First-principles data

formula & symmetry & case & method & remark & result \\
\hline
PdHf$_{2}$H$_{2}$ & I4/mmm, No. 139 & Va$_{Hf}^{0}$ center, 25-atom cell & r2SCAN & - & density of states N(E) averaged over approximately E$_{F}$ ± 0.4 eV 0.491 states/eV per atom \\
TiPb$_{3}$O$_{5}$ & P2$_{1}$, No. 4 & - & r2SCAN & signs depend on the cell's orientation & piezoelectric polarisation per unit strain, e$_{14}$ -0.05 C m⁻²; piezoelectric polarisation per unit strain, e$_{16}$ -0.14 C m⁻²; piezoelectric polarisation per unit strain, e$_{21}$ -0.07 C m⁻²; piezoelectric polarisation per unit strain, e$_{22}$ -0.19 C m⁻²; piezoelectric polarisation per unit strain, e$_{23}$ -0.01 C m⁻²; piezoelectric polarisation per unit strain, e$_{25}$ 0.06 C m⁻² \\
Sn$_{3}$Pt$_{4}$MnBa$_{2}$ & P$\bar{4}$m2, No. 115 & - & r2SCAN & - & Mn-site μ$_{spin}$ magnitude (incl. SOC) 4.21 μB \\
RhScSi$_{2}$ & Pnma, No. 62 & (001) face, Sc-terminated, with Si beneath & r2SCAN & - & average surface stress (f$_{xx}$ + f$_{yy}$)/2 (positive in tension) 2.0 N/m \\
ZrPbCa$_{2}$O$_{6}$ & R3, No. 146 & - & r2SCAN & - & E(VB) − E(VB−1) 0.00 eV \\
Sn$_{2}$O$_{3}$ (ditin trioxide) & C2/m, No. 12 & - & r2SCAN+rVV10 & - & G 29.9 GPa; Young modulus 71.3 GPa; Poisson's ratio (μ) 0.19; ρ 6.06 g/cm³; bulk modulus under hydrostatic loading 25.9 GPa; elastic anisotropy index Aᵁ 5.7 \\
SnZr$_{6}$O$_{2}$F$_{22}$ & P6$_{3}$mc, No. 186 & - & r2SCAN & - & energy above the ground-state hull 0.0 meV/atom; E$_{coh}$ per atom 5.88 eV per atom; ρ 5.03 g/cm³; formation energy with SOC -3.863 eV per atom \\
Mo$_{2}$W$_{2}$V & R$\bar{3}$m, No. 166 & - & r2SCAN & - & average QTAIM atomic volume of V 10.4 Å^3; average QTAIM atomic volume of W 17.2 Å^3; average QTAIM atomic volume of Mo 15.8 Å^3 \\
YbTaO4 & P2/c & - & r2SCAN & without LO-TO splitting & ω$_{max}$(Γ) 811 cm⁻¹ \\
CrAlLa$_{3}$S$_{7}$ & P2$_{1}$, No. 4 & (10$\bar{1}$) face, terminated by 0.5 S (out of LaS), with a half-occupied layer of Cr, S, S, LaS$_{0.5}$ (out of LaS) and LaS beneath & r2SCAN & - & sphere-integrated magnetisation of the outermost chromium atoms 3.09 μB \\
MnW$_{2}$Ti$_{2}$ & I4/mmm, No. 139 & - & r2SCAN & - & first-neighbor distance r(W–W) 2.69 Å; d$_{NN}$(Ti–Mn) 2.71 Å \\
NbVW & Imma & - & r2SCAN & - & first-neighbor distance r(V–V) 2.56 Å; d$_{NN}$(V–W) 2.58 Å; d$_{NN}$(Nb–W) 3.02 Å \\